ZnBe2S3 (Fdd2), Pm on Zn's site
functional: HSE06 hybrid DFT
remark: further charges may be stable; 4f levels left out
transition level above valence band (+1/0): 3.47 eV
transition level below conduction band (+1/0): 0.63 eV
transition level above valence band (0/-1): 3.99 eV
transition level below conduction band (0/-1): 0.11 eV

rhombohedral HfZr3Mo8 (R3m)
functional: r2SCAN meta-GGA
elastic constant (C11): 287 GPa
elastic constant (C12): 157 GPa
elastic constant (C13): 152 GPa
elastic constant (C33): 292 GPa
elastic constant (C44): 60.2 GPa
elastic constant (C14): -6.7 GPa

monoclinic PbVI4 (C2/m)
functional: r2SCAN+U+rVV10
energy above hull: 33 meV/atom
density: 5.59 g/cm³
formation energy with spin-orbit coupling: -0.667 eV/atom

orthorhombic YFe4B2 (Cmmm)
functional: r2SCAN meta-GGA
interband ε2 (3 eV): 15
interband ε2 (5 eV): 6.7

triclinic C5H5CoN5O3 (P-1)
functional: r2SCAN+rVV10
energy above hull: 248 meV/atom
cohesive energy: 4.90 eV/atom
density: 2.23 g/cm³

orthorhombic RbAlSiO4 (Pna21), electrons
functional: r2SCAN with spin–orbit coupling
highest power factor over relaxation time (600 K): 7.9 ×10¹⁰ W/(m K² s)
highest power factor over relaxation time (900 K): 14 ×10¹⁰ W/(m K² s)

trigonal MgHgSeS (P3m1)
functional: r2SCAN+rVV10
net moment: 0.00 μB/atom

hexagonal BiPO4 (P3121)
functional: r2SCAN shifted to the HSE06 gap
refractive index at long wavelengths: 1.83
electronic permittivity: 3.33
refractive index at 589 nm: 1.86
birefringence at long wavelengths: 0.054
birefringence at 589 nm: 0.058
Abbe number: 38

monoclinic Na2LiB5P2O14 (P21/m)
functional: r2SCAN meta-GGA
energy above hull: 0.0 meV/atom
cohesive energy: 5.92 eV/atom
density: 2.30 g/cm³
measured: Na2LiB5P2O14 (monoclinic): density = 2.309 g/cm³ (single crystal, from X-ray cell)

tetragonal CaPt4Ga2 (P42/mnm)
functional: r2SCAN meta-GGA
shear modulus: 52.4 GPa
Young's modulus: 142 GPa
Poisson ratio: 0.36
density: 13.2 g/cm³
hydrostatic bulk modulus: 163 GPa
universal anisotropy index: 0.87

Fe5CoPt4 (Pmmm)
functional: r2SCAN with spin–orbit coupling
magnetic anisotropy constant: 4.52 MJ/m³
magnetic anisotropy energy: 0.63 meV per magnetic atom
magnetic anisotropy field: 6.8 T
magnetic hardness parameter: 1.44
bound on the energy product: 547 kJ/m³
spin magnetisation: 1.66 T

tetragonal Ni2RhZnC (P4/mmm)
functional: r2SCAN meta-GGA
plasma frequency: 3.74 eV
rms Fermi velocity: 2.94 ×10⁵ m/s
resistivity times mean free path: 11.4 ×10⁻¹⁶ Ω m²
lowest plasma frequency: 3.54 eV
highest plasma frequency: 4.12 eV
resistivity times mean free path along best axis: 9.06 ×10⁻¹⁶ Ω m²